Calculations on Al replacing Sn in MoSn2 [I4/mcm] (1 in 16) with HSE06 yield a ΔE_sub of 0.3 eV.

Calculations on B replacing C in Hf2CN [R3m] (1 in 7) with r²SCAN+D3(BJ)-ATM yield a ΔE_sub of 1.6 eV.

With PBEsol, we obtain for Zr replacing Ta (site 1 of 2) in Ta3V2CN4 [P-6m2] (1 in 12) a ΔE_sub of 0.3 eV.

With HSE06, we obtain for I replacing Se in TiSn3S6Se2 [C2] (1 in 4) a ΔE_sub of 0.1 eV.

Calculations on As replacing Si in WSi [P4/nmm] (1 in 16) with r²SCAN yield a ΔE_sub of 0.8 eV.

Calculations on Ga substituting for Pb in alpha-PbO2 [Pbcn] (1 in 8) with HSE06 (remark: doubtful: it includes the strain energy of another functional's geometry) yield a ΔE_sub of -0.7 eV.

Calculations on Sr substituting for Rb in RbKAgP [Amm2] (1 in 8) with PET-MAD-S 1.6 (machine-learned potential) yield a ΔE_sub of -0.7 eV.

Calculations on Cr replacing Co in Cu2CoSiO5 [C2/m] (1 in 4) with r²SCAN+rVV10 (remark: doubtful: it includes the strain energy of another functional's geometry) yield a ΔE_sub of -2.2 eV.

Calculations on Sn replacing In (next to 2 As and 2 P) in In2Ga5P6As [P1] (1 in 4) with HSE06 (remark: doubtful) yield a ΔE_sub of 1.7 eV.

With r²SCAN, we obtain for Sb substituting for Mo (site 1 of 2) in Mo2VSnS8 [P3m1] (1 in 6) (remark: doubtful: it includes the strain energy of another functional's geometry) a ΔE_sub of 4.4 eV.

With PBEsol, we obtain for Cu substituting for Mg (13-fold site) in Mg6CoSn2 [P-62m] (1 in 18) a ΔE_sub of 0.7 eV.

With PBEsol, we obtain for Au replacing Pd in 1T-palladium ditelluride (1 in 9) a ΔE_sub of 0.9 eV.